{"compound": "AgAlO2", "space_group": "P63/mmc, #194", "system": "O-site Cl, in equilibrium with the competing phases the host would decompose into", "method": "r2SCAN with HSE06 band edges", "remark": "further charges may be stable", "formation energy for EF in the middle of the band gap [eV]": 3.72}
{"compound": "CdLi2Sn", "space_group": "F-43m, #216", "method": "r2SCAN", "shear modulus μ [GPa]": 27.5, "Young's modulus E [GPa]": 67.9, "Poisson ratio (ν)": 0.24, "D_calc [g/cm³]": 5.25, "incompressibility K [GPa]": 42.8, "universal anisotropy index A^U": 3.2}
{"compound": "CoO6SbSr2", "space_group": "C2/m, #12", "method": "r2SCAN+U and HSE06", "ε(0)": 22.5}
{"compound": "Mg4Se6Sn", "space_group": "Cc, #9", "system": "Sn vacancy", "method": "r2SCAN+rVV10 with HSE06 band edges", "remark": "further charges may be stable", "emission bandwidth at 300 K for hole capture by a center of charge -2 [eV]": 0.37}
{"compound": "(100)-oriented Na2NbO4Tl surface", "space_group": "I-42m, #121", "system": "slab thickness = 14.7 Å", "method": "PBEsol", "surface energy per unit area [J/m²]": 0.50}
{"compound": "Ag3CrF7", "space_group": "Cm, #8", "method": "r2SCAN+U", "minimum chromium–fluorine bond distance d_min [Å]": 1.89, "minimum silver–fluorine bond distance d_min [Å]": 2.11}
{"compound": "Fe4InTa", "space_group": "F-43m, #216", "method": "r2SCAN+SOC", "magnetic polarization J (spin only) [T]": 1.14}
{"compound": "Cl6DyNa3", "space_group": "P21/c, #14", "method": "r2SCAN+rVV10", "second-order elastic constant C44 [GPa]": 11.1, "second-order elastic constant C55 [GPa]": 9.3, "second-order elastic constant C66 [GPa]": 15.5, "second-order elastic constant C15 [GPa]": -1.1, "second-order elastic constant C25 [GPa]": 0.2, "second-order elastic constant C35 [GPa]": 3.4}
{"compound": "Ag5Al7", "space_group": "Pm, #6", "system": "neutral C interstitial, 24-atom cell, Al-rich growth conditions", "method": "PBEsol", "E_form [eV]": 1.46}
{"compound": "BiO4Sc", "space_group": "P2/c, #13", "method": "r2SCAN", "D_calc [g/cm³]": 6.972, "average nearest-neighbor distance [Å]": 2.078, "a-axis length [Å]": 4.904, "unit-cell edge length b [Å]": 5.803, "length of lattice vector c [Å]": 5.324, "angle between the a and c axes of the conventional cell [deg]": 91.30}
{"compound": "HfLa3N4", "space_group": "Pmn21, #31", "method": "r2SCAN", "calculated band-gap energy [eV]": 0.00}
{"compound": "Hg2S3Zn", "space_group": "Cmc21, #36", "system": "holes", "method": "HSE06+SOC", "thermoelectric power at 300 K and a carrier density of 1e+18 cm⁻³ [μV/K]": 528, "thermoelectric power at 300 K and a carrier density of 1e+19 cm⁻³ [μV/K]": 333, "thermoelectric power at 300 K and a carrier density of 1e+20 cm⁻³ [μV/K]": 157, "thermoelectric power at 300 K and a carrier density of 1e+21 cm⁻³ [μV/K]": 55}